KCo2Te2 (space group Cmmm) | r2SCAN | net spin moment 0.0 μB/atom
LiHg (space group Pm-3m), with the lattice vectors of LiPb | LDA | N(E) within ~0.2 eV of EF 0.363 states/eV per atom | mean Fermi velocity ⟨vF⟩ 10.61 10⁵ m/s
Ru4Pt4Sb (space group Pmma) | r2SCAN | volume 16 A^3/atom
AlB2-type VB2 | PBEsol | single-crystal elastic constant C33 515.5 GPa | single-crystal elastic constant C44 243.1 GPa | Γ-point frequency of the computational cell's topmost phonon branch 939.8 cm^-1 | Poisson's ratio νH in the Hill approximation 0.166 | aggregate compressional wave velocity VP 11.07 km s⁻¹ | transverse wave speed cT in a polycrystalline solid 7.004 km s⁻¹
ScCuSi (space group P-62m), indium on the silicon site (InSi) (next to 6 Cu and 3 Sc), 1 out of 9 | PBE | N(E) within ~0.4 eV of EF 0.305 states/eV per atom
CaF2-type NiSi2 (111), spin polarization neglected | r²SCAN+rVV10 | surface formation energy 1.4 J m⁻²
Cs2KP (space group P6_3/mmc) | r2SCAN | crystal density 3.33 g/cm3 | energy above the convex hull of competing phases -10 meV/atom | cohesive energy 1.73 eV per atom
OsIrBeB2 (space group P4/nmm), wavelength: 633, thickness: 10 | r2SCAN | minimum ħω_p over polarizations 0.31 eV | optical reflectance for 633 nm light 41 % | quasi-static Q_LSPR (−ε1/ε2) at 633 nm 0.00 | lightness in CIE L*a*b* colour space 70 | color coordinate a* -1 | yellowness (b*) 4